Calculated properties

Formula; Space group; Theory; Remark; K/μ; Compressional wave velocity [km s⁻¹]; Shear-wave speed cs [km s⁻¹]; Average sound velocity [km s⁻¹]; Debye characteristic temperature [K]; Amorphous limit of the lattice thermal conductivity [W/(m·K)]
Ca2AgZn3Al4; P-4m2; DFT (r2SCAN); metallic, and in good metals electrons carry most of the heat; 1.95; 5.17; 2.85; 3.18; 352; 0.83
Cs3Zr7BCl20; R-3c; r2SCAN+rVV10; -; 1.48; 3.49; 2.08; 2.30; 232; 0.49
SrCa2Sn9; P4/mmm; DFT (r2SCAN); metallic, and in good metals electrons carry most of the heat; 1.85; 3.62; 2.03; 2.26; 223; 0.47
AgTa2S4; P3m1; r2SCAN+rVV10; metallic, and in good metals electrons carry most of the heat; 1.99; 3.88; 2.13; 2.37; 266; 0.64
Ba2Zr6O13; C2/m; DFT (r2SCAN); metallic, and in good metals electrons carry most of the heat; 2.44; 5.86; 3.01; 3.38; 405; 1.1
ScAlF6; R-3; DFT (r2SCAN); -; 0.55; 4.96; 3.62; 3.91; 494; 1.2
C14H10Br2CuN4; P21/c; r2SCAN+rVV10; -; 2.16; 3.54; 1.90; 2.12; 285; 0.83
BaZrTe3; Pnma; r2SCAN+rVV10; -; 1.80; 3.32; 1.88; 2.09; 193; 0.38
MnNiRuGa; F-43m; DFT (r2SCAN); metallic, and in good metals electrons carry most of the heat; 2.12; 5.84; 3.14; 3.51; 447; 1.2
Y5Au2Bi; I4/mcm; DFT (r2SCAN); metallic, and in good metals electrons carry most of the heat; 2.54; 3.52; 1.79; 2.01; 199; 0.44
Zr5Sn3C; P63/mcm; DFT (r2SCAN); metallic, and in good metals electrons carry most of the heat; 1.58; 5.44; 3.19; 3.53; 386; 0.88
PtSnSb; P2/m; DFT (r2SCAN); metallic, and in good metals electrons carry most of the heat; 2.85; 3.83; 1.88; 2.11; 218; 0.51
FeAl5; Pmma; DFT (r2SCAN); metallic, and in good metals electrons carry most of the heat; 1.75; 6.68; 3.81; 4.23; 510; 1.3
BaMg3Ga2; C2/m; DFT (r2SCAN); metallic, and in good metals electrons carry most of the heat; 1.62; 4.35; 2.53; 2.81; 284; 0.60
ZrPt7Ge2; I4/mmm; DFT (r2SCAN); metallic, and in good metals electrons carry most of the heat; 2.89; 4.38; 2.13; 2.39; 280; 0.74
SrAlSbO5; C2/c; DFT (r2SCAN); -; 3.36; 5.94; 2.74; 3.09; 390; 1.1